Crystal	Symmetry	Method	Volume of the conventional unit cell [Å³]	Number of formula units Z
Sc2Sr3O5S	#123	MACE-MPA-0 (machine-learned potential)	181.9	1